Computed values

At the DFT (PBE) level, La2Co13Si4 in C2/m shows a unit cell volume (38 atoms) of 496.7 Å³.

According to MACE-MPA-0 (machine-learned potential), PdCo2 in I4/mcm has a unit cell volume (Z = 4) of 164.2 Å³.

At the DFT-LDA level, GeBi₄Te₇ in P-3m1 shows a unit cell volume of 381.4 Å³ and a number of formula units Z of 1.

At the DFT (PBEsol) level, InAl₂P₃ in Imm2 shows a unit cell volume (Z = 2) of 263.3 Å³.